First-principles data

At the r2SCAN+rVV10 level, tetragonal SnHgAs₂ (I-42d) shows a Re(ε) at 633 nm of 6.6 and an imaginary part of the relative permittivity at 633 nm of 13. At the r2SCAN+rVV10 level, orthorhombic SnLaSb (Cmcm) shows a Re(ε) at 633 nm of -4.4 and an imaginary part of the relative permittivity at 633 nm of 20.